Calculated properties

DFT (r2SCAN) predicts that LaNi₄Ge₂ [I4/mcm, No. 140] has a permittivity at 633 nm (ε1) of -1.1 and a permittivity at 633 nm (ε2) of 17.
DFT (r2SCAN) gives Y₄RhCu₂Zn [R3̄m, No. 166] a permittivity at 633 nm (ε1) of -1.3 and a permittivity at 633 nm (ε2) of 8.6.
DFT (r2SCAN) gives CuAg₂ [P4/nmm, No. 129] a permittivity at 633 nm (ε1) of -15 and a permittivity at 633 nm (ε2) of 3.0.
DFT (r2SCAN) gives Hf₃Cu₂ [I4/mmm, No. 139] a permittivity at 633 nm (ε1) of 2.5 and a permittivity at 633 nm (ε2) of 27.
DFT (r2SCAN) predicts that ScAuIn₂ [P4/mmm, No. 123] has a permittivity at 633 nm (ε1) of -4.3 and a permittivity at 633 nm (ε2) of 25.
DFT (r2SCAN) gives La₂RuIrP₂O₂ [P4̄m2, No. 115] a permittivity at 633 nm (ε1) of 12 and a permittivity at 633 nm (ε2) of 11.
DFT (r2SCAN) gives NiRhZnIn [F-43m] a permittivity at 633 nm (ε1) of -3.7 and a permittivity at 633 nm (ε2) of 15.
DFT (r2SCAN) predicts that ScHf₃As₄ [I4/mmm, No. 139] has a permittivity at 633 nm (ε1) of 3.5 and a permittivity at 633 nm (ε2) of 8.6.
DFT (r2SCAN) predicts that CoNiPd [I4mm, No. 107] has a permittivity at 633 nm (ε1) of -19 and a permittivity at 633 nm (ε2) of 24.
DFT (r2SCAN) predicts that V2FeB2 [P4/mbm] has a permittivity at 633 nm (ε1) of 2.3 and a permittivity at 633 nm (ε2) of 24.
DFT (r2SCAN) gives Mo5Cr [Cmmm] a permittivity at 633 nm (ε1) of 2.2 and a permittivity at 633 nm (ε2) of 31.
DFT (r2SCAN) gives AgAl₆ [R3̄, No. 148] a permittivity at 633 nm (ε1) of -33 and a permittivity at 633 nm (ε2) of 33.
DFT (r2SCAN) predicts that Co₂GaGe₂ [P3̄m1, No. 164] has a permittivity at 633 nm (ε1) of 3.2 and a permittivity at 633 nm (ε2) of 19.
DFT (r2SCAN) gives SrP₅ [P2₁/m, No. 11] a permittivity at 633 nm (ε1) of 8.9 and a permittivity at 633 nm (ε2) of 3.5.
DFT (r2SCAN) predicts that Sc2Ir5ZnSi2 [P4/mbm] has a permittivity at 633 nm (ε1) of 4.9 and a permittivity at 633 nm (ε2) of 18.
DFT (r2SCAN) gives Sc₃Sn₄ [Cmcm, No. 63] a permittivity at 633 nm (ε1) of 3.0 and a permittivity at 633 nm (ε2) of 19.
DFT (r2SCAN) gives MnCo2GaN [P4/mmm] a permittivity at 633 nm (ε1) of 5.2 and a permittivity at 633 nm (ε2) of 17.
r2SCAN+rVV10 predicts that CaY₅Sb₆ [C2/m, No. 12] has a permittivity at 633 nm (ε1) of 5.2 and a permittivity at 633 nm (ε2) of 8.7.
DFT (r2SCAN) predicts that AgAu8Zn6 [R-3] has a permittivity at 633 nm (ε1) of -22 and a permittivity at 633 nm (ε2) of 14.
DFT (r2SCAN) predicts that VFe₂Co [P4/mmm, No. 123] has a permittivity at 633 nm (ε1) of 9.3 and a permittivity at 633 nm (ε2) of 24.
DFT (r2SCAN) predicts that La₃Au₄Zn₇ [C2/m, No. 12] has a permittivity at 633 nm (ε1) of -9.5 and a permittivity at 633 nm (ε2) of 20.
DFT (r2SCAN) predicts that LaGaAl3 [I4mm] has a permittivity at 633 nm (ε1) of -4.4 and a permittivity at 633 nm (ε2) of 25.
DFT (r2SCAN) gives Cr₂Ni₉Sb [P4/mmm, No. 123] a permittivity at 633 nm (ε1) of -8.8 and a permittivity at 633 nm (ε2) of 27.
DFT (r2SCAN) gives Mg2AgAl3 [P63/mmc] a permittivity at 633 nm (ε1) of -25 and a permittivity at 633 nm (ε2) of 30.
DFT (r2SCAN) gives Sr₂Cu₄Zn₃Ga [P4̄m2, No. 115] a permittivity at 633 nm (ε1) of -17 and a permittivity at 633 nm (ε2) of 14.
DFT (r2SCAN) predicts that Mo₂Ga [I4/mmm, No. 139] has a permittivity at 633 nm (ε1) of 13 and a permittivity at 633 nm (ε2) of 26.
DFT (r2SCAN) predicts that Ag₂ZnSn [P4/mmm, No. 123] has a permittivity at 633 nm (ε1) of -23 and a permittivity at 633 nm (ε2) of 17.
r2SCAN+rVV10 gives Ba₂Sc₂Sb₂As [I4/mmm, No. 139] a permittivity at 633 nm (ε1) of 9.6 and a permittivity at 633 nm (ε2) of 10.
DFT (r2SCAN) predicts that Pd4GeSe8 [R-3m] has a permittivity at 633 nm (ε1) of -3.8 and a permittivity at 633 nm (ε2) of 23.
r2SCAN+rVV10 gives In4Bi [Cmce] a permittivity at 633 nm (ε1) of -29 and a permittivity at 633 nm (ε2) of 22.
DFT (r2SCAN) predicts that TiVMnN [I4mm] has a permittivity at 633 nm (ε1) of 8.7 and a permittivity at 633 nm (ε2) of 19.
DFT (r2SCAN) gives La₂Au₂Zn [P4/mbm, No. 127] a permittivity at 633 nm (ε1) of -6.8 and a permittivity at 633 nm (ε2) of 10.